DFT (r2SCAN) predicts that ScPt [P213] has a unit cell volume (8 atoms) of 147.0 Å³.

hybrid DFT (HSE06) gives PbMg4O5 [I4/m] a volume of the unit cell of 226.4 Å³ and a number of formula units Z of 2.